First-principles data

VMn$_2$NiAs$_2$ (Pmc2$_1$) / PBEsol+DMFT at 600 K with a fixed double counting, paramagnetic / paramagnet's gap by DMFT 0.0 eV / largest instantaneous local moment along one axis by DMFT 3.66 μB / lasting local moment by DMFT 3.50 μB